Calculated properties

[r2SCAN + SOC] MgNi2-type Co₂Ta: magnetic hardness parameter = 1.26, bound on the energy product = 194 kJ/m³, spin magnetisation = 0.99 T
[r2SCAN + SOC] Au₃Mn₂Pd₃ [Immm]: magnetic hardness parameter = 0.74, bound on the energy product = 127 kJ/m³, spin magnetisation = 0.80 T